Computed values

Crystal & Space group & Functional & Result \\
\hline
trigonal C2 Si1 Ti1 & P3m1, No. 156 & PBE & volume of the conventional unit cell (8 atoms) 94.69 Å³; volume per atom 11.84 Å³ \\
Sn3Se3S2Te & Cm & r2SCAN+D3(BJ) & volume of the conventional unit cell (18 atoms) 473.7 Å³ \\